Simulation summary

Cm4VO4Se4 in C2/m, monoclinic was studied in r²SCAN, where its calculated Eg^SOC equals 0.81 eV. Within r²SCAN, La2NiIr3P4 in P-4m2, tetragonal is found to have a calculated Eg^SOC of 0.00 eV. ordered CaAuSb0.5As0.5 in P3m1, trigonal was studied in HSE, where its calculated Eg^SOC equals 0.00 eV. A random alloy of Zr0.257Ce0.743O2 in Fm-3m was studied in HSE, where its calculated Eg^SOC equals 3.43 eV. Within r²SCAN+U, K4LaNp3O12 in C2/m, monoclinic is found to have a calculated Eg^SOC of 1.30 eV. Within r²SCAN, YbAgSn in P-6m2, hexagonal is found to have a calculated Eg^SOC of 0.00 eV. Within r²SCAN, Mo2IrPt in Pmm2, orthorhombic is found to have a calculated Eg^SOC of 0.00 eV. Within HSE, a random alloy of CuIn0.25B0.75Se2 in I-42d is found to have a calculated Eg^SOC of 2.08 eV. La2Al2I in P63/mmc was studied in r²SCAN+rVV10, where its calculated Eg^SOC equals 0.00 eV. Mg2In3Sn in Fmmm, orthorhombic was studied in r²SCAN, where its calculated Eg^SOC equals 0.00 eV. CaTiTaIr2 in I-4m2 was studied in r²SCAN, where its calculated Eg^SOC equals 0.00 eV. LaIrAuAl5 in Imm2, orthorhombic was studied in r²SCAN, where its calculated Eg^SOC equals 0.00 eV. Within HSE, HfZrP2S2 in Imm2 is found to have a calculated Eg^SOC of 0.00 eV. URhPO in P4/nmm, tetragonal was studied in r²SCAN, where its calculated Eg^SOC equals 0.00 eV. Ba2AgBiO6 in Fm-3m, cubic was studied in HSE, where its calculated Eg^SOC equals 0.00 eV. Ag2CuSbSe4 in I-42m, tetragonal was studied in r²SCAN+rVV10, where its calculated Eg^SOC equals 0.00 eV. Sc4InSbO in Cmcm was studied in r²SCAN, where its calculated Eg^SOC equals 0.00 eV. A randomly mixed alloy of Ba0.486Ca0.514F2 in Fm-3m, cubic was studied in HSE, where its calculated Eg^SOC equals 8.59 eV. Within r²SCAN, Zr2PtSi2 in Immm is found to have a calculated Eg^SOC of 0.00 eV. Pt5InP in P4/mmm, tetragonal was studied in HSE, where its calculated Eg^SOC equals 0.00 eV. Within r²SCAN, TiTa2Mn in P4/mmm is found to have a calculated Eg^SOC of 0.00 eV. BiRu2O7 in I212121, orthorhombic was studied in r²SCAN, where its calculated Eg^SOC equals 0.00 eV. Within r²SCAN, Pd3Sn2Sb in Cmcm, orthorhombic is found to have a calculated Eg^SOC of 0.00 eV. RhIr in P4/mmm, tetragonal was studied in r²SCAN, where its calculated Eg^SOC equals 0.00 eV.